Computed values

According to DFT (r2SCAN), FeCr$_2$S$_4$ (C2/m) has a minimum optical phonon frequency ω$_{min}$ at the Γ point (imaginary modes negative) of 101.9 cm⁻¹.
According to DFT (PBEsol), Mn3Pt2 (P4/mmm) (-1% uniaxial strain along [100]) (remark: not the ground state; doubtful) has a minimum optical phonon frequency ω$_{min}$ at the Γ point (imaginary modes negative) of 49.92 cm⁻¹.
According to rVV10, Al$_4$Se$_3$S$_3$ (Cm) (+1% uniaxial deformation along [001]) has a minimum optical phonon frequency ω$_{min}$ at the Γ point (imaginary modes negative) of 51.43 cm⁻¹.
According to PET-OMAD-S (machine-learned potential), IrCu7 (P4/mmm) has a minimum optical phonon frequency ω$_{min}$ at the Γ point (imaginary modes negative) of 110.1 cm⁻¹.